When MnTaO4 (C2/m) is calculated with r2SCAN+U, the isochoric specific heat at 298 K is 0.374 J/(g K). We ran r²SCAN on Y$_6$Al$_2$SiS$_{14}$ (P3) and found that its isochoric specific heat at 298 K is 0.479 J/(g K). When YGaTeO$_6$ (P$\bar{3}$1c) is calculated with r²SCAN, the isochoric specific heat at 298 K is 0.431 J/(g K). When Cu(AsF$_6$)F (Imma) is calculated with r²SCAN, the isochoric specific heat at 298 K is 0.649 J/(g K). We ran r²SCAN on Na6CoS4 (P63mc) and found that its isochoric specific heat at 298 K is 0.789 J/(g K). When Li3NbO4 (Pmn21) is calculated with r²SCAN, the isochoric specific heat at 298 K is 0.810 J/(g K). When SrZn(SO$_4$)$_2$ (R$\bar{3}$) is calculated with r²SCAN, the isochoric specific heat at 298 K is 0.574 J/(g K).